DFT results

## La4P2Te in R-3m
r²SCAN+rVV10 results
ε′(633 nm): 3.6
ε2 at 633 nm: 5.2

## MgInSb in Pnma
r²SCAN+rVV10 results
average Bader charge of Mg: 1.55 e
average Bader charge of In: 0.25 e
average Bader charge of Sb: -1.80 e

## orthorhombic Ca₃Cu₂Ge₃ in Cmcm, orthorhombic
r²SCAN results
average Bader charge of Ca: 1.36 e
average Bader charge of Cu: -0.42 e
average Bader charge of Ge: -1.07 e

## monoclinic Au₃Ge₂Bi₂ in C2/m, monoclinic
r²SCAN+rVV10 results
second-order elastic constant C11: 85.3 GPa
second-order elastic constant C12: 70.3 GPa
second-order elastic constant C13: 54.5 GPa
second-order elastic constant C22: 105 GPa
second-order elastic constant C23: 41.7 GPa
second-order elastic constant C33: 81.7 GPa

## monoclinic ordered Ta₀.₅Nb₀.₅PtZn₄ in C2/m, monoclinic
r²SCAN results
remark: without LO-TO splitting
highest-frequency Γ mode without LO–TO splitting: 241 cm⁻¹

## monoclinic Ge₂SO₃ in P2₁, monoclinic
GGA-PBEsol results
orientationally averaged effective hole mass (harmonic average): 2.971 mₑ
Voigt–Reuss–Hill shear modulus: 20.84 GPa
E_Hill: 47.79 GPa
ω_max(Γ) of the simulation cell: 877.4 cm⁻¹
excess enthalpy over a mechanical mixture of P41212 GeO₂ and P41212 GeS₂: 33.03 meV per atom
ν (Hill average): 0.146

## tetragonal ordered In₀.₂Al₀.₈As₀.₈Sb₀.₂ in I4̄m2, tetragonal, at 4 GPa
HSE results
absorption edge at α = 10 μm⁻¹: 3.070 eV
R at 589 nm: 28.38 %
refractive index at 589 nm: 3.280
imaginary part of the refractive index at 589 nm: 0.044
refractive index at 193 nm: 1.684
imaginary part of the refractive index at 193 nm: 2.807

## Ba5B4O10F2 in C2/c
r²SCAN results
energy above hull (E_hull): 0.0 meV per atom
cohesion energy: 6.26 eV/atom
density: 4.87 g/cc

## CoAl2Br8 in C2/m
r²SCAN+U+rVV10 results
electric field gradient (EFG) Vzz at cobalt nuclei: -8.40 ×10²¹ V/m²
EFG asymmetry parameter η at the Co site: 0.94
magnitude of CQ(Co): 85.3 MHz
highest ν_NQR(Co): 16.6 MHz
electric field gradient (EFG) Vzz at aluminum nuclei: -1.42 ×10²¹ V/m²
EFG asymmetry parameter η at the Al site: 0.59

## CrBi4Te7 in C2/m, +1.6% biaxial strain in the (010) plane
LDA results
density of electronic states g(E) within roughly 0.4 eV on either side of the Fermi level: 0.300 states/eV per atom
spin polarization ratio near the Fermi energy: 41.74 %
maximum spin magnetic moment on a single atom: 3.191 Bohr magnetons

## orthorhombic Y₄N₂S₃ in Pnnm, orthorhombic, chlorine on the sulfur site, at (x, y, z) = (0.3, 0.8, 0), Wyckoff 4g
r²SCAN with HSE06 band edges results
remark: further charges may be stable
donor ionization energy (+/0): 0.05 eV

## amorphous Si51Ti25La18Zr6 oxide
r²SCAN+rVV10 results
remark: a learned potential made the glass
density: 3.69 g/cc

## orthorhombic CaTi₂O₅ in Pmmn, orthorhombic
HSE results
volume per atom: 13.0 Å³/atom

## orthorhombic Co₄NiPt in Pmmm, orthorhombic
r²SCAN results
400–700 nm absorption cross section per volume of a sphere in water in the small-particle limit: 13 μm²/μm³
700–1350 nm absorption cross section per volume of a sphere in water in the small-particle limit: 3.2 μm²/μm³

## BaSrAuN in Cmcm
r²SCAN+rVV10 results
ΔE(VB1–VB2): 0.14 eV

## monoclinic Ti₂Mo in C2/m, monoclinic
GGA-PBEsol results
volume per atom: 15.9 Å³/atom